Calculated properties

Co6 Fe3 Ni1 Pd5 (Cm)
functional: PBEsol
enthalpy of formation: 0.11 eV/atom

silver aluminum disulfide (AgAlS2) (Pna21), (100) slab, thickness t = 16.4 Å
functional: optB88-vdW
surface EA: 4.25 eV

Au8Al2Bi (C2/m)
functional: r²SCAN
magnitude of e²qQ/h at the Bi site: 189 MHz
highest ν_NQR(Bi): 31.2 MHz

Ge2 O6 V1 (C2/c)
functional: r2SCAN+U
zz component of the Ge electric-field-gradient tensor in its principal axis system: 3.41 ×10²¹ V/m²
EFG asymmetry parameter η at the Ge site: 0.51
magnitude of e²qQ/h at the Ge site: 16.1 MHz
highest ν_NQR(Ge): 2.63 MHz
zz component of the V electric-field-gradient tensor in its principal axis system: 7.84 ×10²¹ V/m²
EFG asymmetry parameter η at the V site: 0.49

Ir1 La2 Mg4 Pt1 (Amm2)
functional: r²SCAN
La 5d partial density of states at the Fermi level per eV per La atom: 0.97
La 4f partial density of states at the Fermi level per eV per La atom: 0.13
Ir 5d partial density of states at the Fermi level per eV per Ir atom: 0.37
Pt 5d partial density of states at the Fermi level per eV per Pt atom: 0.14

Ca1 Cu1 Ga2 Pd1 (I-4m2)
functional: HSE06
remark: doubtful: it includes the strain energy of another functional's geometry
enthalpy of formation: -0.55 eV/atom

Li10 O10 Pb1 Si2 (C2/m)
functional: r²SCAN
closest Si–O contact distance: 1.63 angstrom
closest Li–O contact distance: 1.84 angstrom
closest Pb–O contact distance: 2.20 angstrom

F1 Lu1 O3 Se1 (P-1), -1.5% equibiaxial strain in (001)
functional: r²SCAN
average volume per atom: 15.0 Å³ per atom

P4 Sr3 (Fdd2), point defect Se_P, Wyckoff position 16b at (0.09, 0.17, 0.99), most favourable chemical potential limit for the defect
functional: r2SCAN+rVV10 with HSE06 band edges
formation energy with the Fermi level at midgap: 1.12 eV

ordered CaMg0.5Cd1.5Ag2 (P-4m2)
functional: PBEsol+D3(BJ)
remark: doubtful: it includes the strain energy of another functional's geometry
enthalpy of formation: -0.14 eV/atom

Ga1 Ge1 Nb1 (Cmcm)
functional: r²SCAN
average volume per atom: 16.3 Å³ per atom

beryllium diphosphide (BeP2) (P21/c)
functional: r²SCAN
electron effective mass m*: 0.51 mₑ

Ni6 Pd1 Sc12 (Im-3)
functional: r²SCAN
Sc 3d partial density of states at the Fermi level per eV per Sc atom: 0.98
Ni 3d partial density of states at the Fermi level per eV per Ni atom: 0.33
Pd 4d partial density of states at the Fermi level per eV per Pd atom: 0.049

NiRh2Pd (P4/mmm)
functional: r²SCAN
reflectance at 450 nm: 71 %
reflectance at 550 nm: 73 %
reflectance at 633 nm: 75 %
reflectance at 650 nm: 76 %

indium(III) phosphide (InP), Sb diffusing interstitially, 1+ charge state
functional: HSE06
E_m (3D): 1.09 eV

Fe1 Mn3 Ni6 Pt2 (Pmm2), neutral point defect Mn_Ni (site 3 of 3), supercell of 24 atoms
functional: PBEsol
remark: doubtful
DOS near E_F (about ±0.4 eV): 0.998 states/eV per atom
degree of spin polarisation around E_F: 8.83 %
net magnetic moment of the simulation cell (spin only): 27.91 μ_B
largest on-site spin moment: 3.293 μ_B

Ga2 Pd4 Sc1 Zr1 (P-6m2), neutral point defect Zr_i, 32-atom simulation cell, with respect to the elemental phases
functional: HSE06
remark: doubtful: it includes the strain energy of another functional's geometry
formation energy: 0.49 eV

Al1 Ga1 Pt1 Sc1 (Amm2)
functional: r²SCAN
elastic stiffness C44: 49.5 GPa
elastic stiffness C55: 73.4 GPa
elastic stiffness C66: 95.3 GPa

Ag1 Ca6 Mg5 (Cmmm)
functional: r²SCAN
elastic stiffness C44: 25.1 GPa
elastic stiffness C55: 25.3 GPa
elastic stiffness C66: 5.7 GPa

Sc2Hf2Zr5 (C2/m)
functional: r²SCAN
plasma frequency: 3.58 eV
√⟨v_F²⟩: 2.91 ×10⁵ m/s
ρ_0λ product: 12.0 ×10⁻¹⁶ Ω m²
min. plasma freq.: 2.94 eV
maximum plasma frequency: 4.26 eV
ρ_0λ along the best axis: 8.55 ×10⁻¹⁶ Ω m²

Mg1 O6 Y2 Zr1 (P21/c), calculated at 300 K
functional: r²SCAN
a-axis lattice thermal conductivity of a single 100 nm grain: 2.6 W/(m K)
single-grain lattice thermal conductivity κ_l (b axis, 100 nm grain): 2.4 W/(m K)
c-axis lattice thermal conductivity of a single 100 nm grain: 2.4 W/(m K)

Mg2 Rh3 Sc1 (P-3m1)
functional: r²SCAN
interband ε_2 at 0.5 eV: 21
interband ε_2 at 0.75 eV: 44
interband ε_2 at 1 eV: 21
interband ε_2 at 1.25 eV: 13
interband ε_2 at 1.5 eV: 14
interband ε_2 at 2 eV: 15

ordered Cd0.5Zn0.5S (Cm)
functional: r2SCAN+SOC
spin splitting ΔE_VB: 0.00 meV
spin splitting Δ_CB: 0.00 meV

Bi1 O6 Sb1 Sn1 (P-31c), point defect V_O
functional: DD-RSH-CAM
remark: further charges may be stable
(+2/0) level relative to the valence band maximum: 2.39 eV
(+2/0) level's depth below the conduction band minimum: 1.82 eV
(0/-2) level relative to the valence band maximum: 3.69 eV
(0/-2) level's depth below the conduction band minimum: 0.52 eV

Ba1 La1 Si1 (Pnma)
functional: r²SCAN
crystal density: 4.97 g cm⁻³

ordered Mg0.125Zn0.875Se (F-43m), point defect V_Zn, Wyckoff position 4b at (0.5, 0.5, 0.5)
functional: HSE06
(+2/0) level relative to the valence band maximum: 0.55 eV
(+2/0) level's depth below the conduction band minimum: 1.94 eV
(0/-1) level relative to the valence band maximum: 0.65 eV
(0/-1) level's depth below the conduction band minimum: 1.84 eV
(-1/-2) level relative to the valence band maximum: 0.87 eV
(-1/-2) level's depth below the conduction band minimum: 1.62 eV

Ti1 W7 (Im-3m), dilute solid solution of copper
functional: r²SCAN
remark: it replaces W
enthalpy of solution at saturation: 1.67 eV
volume change ΔV: -2.4 Å³ per solute atom

Al3 Pd1 Sr2 (P63/mmc)
functional: r²SCAN
average volume per atom: 22.5 Å³ per atom

Ga1 Li2 Pd1 (F-43m), point defect H_i
functional: r²SCAN
H–host binding energy for a single guest atom: -0.29 eV
volume occupied by a single inserted H atom: 3.1 Å3
change in the cell's net magnetic moment due to a single hydrogen interstitial: 0.00 μ_B

SrNi2Rh3 (P6/mmm)
functional: r²SCAN
total magnetic moment per atom: 0.00 μB per atom

Mn1 O5 Te2 (Pbcn), calculated at 300 K
functional: r2SCAN+U
median phonon mean free path for heat conduction: 19 nm
thermal-conductivity-weighted median phonon group velocity: 2.0 km s⁻¹
median τ_ph (heat carriers): 9.1 ps

Fe2 Nb2 Y1 (I4/mmm)
functional: r²SCAN
density of states at the Fermi energy: 0.55 per eV per atom